First-principles data

At the r2SCAN+U level, olivine-type cobalt(III) phosphate (CoPO4) shows a vibrational entropy (50 K) of 3.6 J/(mol K), a vibrational entropy (100 K) of 19.2 J/(mol K), a vibrational entropy (200 K) of 57.6 J/(mol K), a vibrational entropy (298 K) of 91.8 J/(mol K), a vibrational entropy (600 K) of 172.8 J/(mol K) and a vibrational entropy (1000 K) of 243.0 J/(mol K).
According to r2SCAN+U, the magnesium vanadium oxide Mg<sub>3</sub>VO<sub>4</sub> (No. 65) has a vibrational entropy (50 K) of 1.6 J/(mol K), a vibrational entropy (100 K) of 12.8 J/(mol K), a vibrational entropy (200 K) of 62.4 J/(mol K), a vibrational entropy (298 K) of 114.4 J/(mol K), a vibrational entropy (600 K) of 233.6 J/(mol K) and a vibrational entropy (1000 K) of 330.4 J/(mol K).
At the r2SCAN level, ZnGa<sub>2</sub>SiAs<sub>4</sub> (No. 121) shows a vibrational entropy (50 K) of 24.8 J/(mol K), a vibrational entropy (100 K) of 80.0 J/(mol K), a vibrational entropy (200 K) of 176.8 J/(mol K), a vibrational entropy (298 K) of 246.4 J/(mol K), a vibrational entropy (600 K) of 379.2 J/(mol K) and a vibrational entropy (1000 K) of 480.0 J/(mol K).
According to r2SCAN, hexagonal molybdenum phosphide (MoP) has a vibrational entropy (50 K) of 1.2 J/(mol K), a vibrational entropy (100 K) of 7.6 J/(mol K), a vibrational entropy (200 K) of 25.6 J/(mol K), a vibrational entropy (298 K) of 41.2 J/(mol K), a vibrational entropy (600 K) of 72.8 J/(mol K) and a vibrational entropy (1000 K) of 97.6 J/(mol K).
According to r2SCAN, the titanium tin oxide TiSn<sub>9</sub>O<sub>20</sub> (No. 12) has a vibrational entropy (50 K) of 24 J/(mol K), a vibrational entropy (100 K) of 111 J/(mol K), a vibrational entropy (200 K) of 327 J/(mol K), a vibrational entropy (298 K) of 525 J/(mol K), a vibrational entropy (600 K) of 963 J/(mol K) and a vibrational entropy (1000 K) of 1326 J/(mol K).
At the r2SCAN+rVV10 level, CuS<sub>2</sub>O<sub>5</sub> (No. 15) shows a vibrational entropy (50 K) of 22.4 J/(mol K), a vibrational entropy (100 K) of 54.4 J/(mol K), a vibrational entropy (200 K) of 114.4 J/(mol K), a vibrational entropy (298 K) of 164.8 J/(mol K), a vibrational entropy (600 K) of 276.8 J/(mol K) and a vibrational entropy (1000 K) of 371.2 J/(mol K).
According to r2SCAN, barium metaphosphate (BaP2O6) (No. 14) has a vibrational entropy (50 K) of 17.1 J/(mol K), a vibrational entropy (100 K) of 52.2 J/(mol K), a vibrational entropy (200 K) of 116.1 J/(mol K), a vibrational entropy (298 K) of 168.3 J/(mol K), a vibrational entropy (600 K) of 287.1 J/(mol K) and a vibrational entropy (1000 K) of 390.6 J/(mol K).
According to r2SCAN+rVV10, palladium dioxide (PdO2) (No. 186) has a vibrational entropy (50 K) of 2.7 J/(mol K), a vibrational entropy (100 K) of 9.3 J/(mol K), a vibrational entropy (200 K) of 26.7 J/(mol K), a vibrational entropy (298 K) of 44.4 J/(mol K), a vibrational entropy (600 K) of 87.3 J/(mol K) and a vibrational entropy (1000 K) of 123.3 J/(mol K).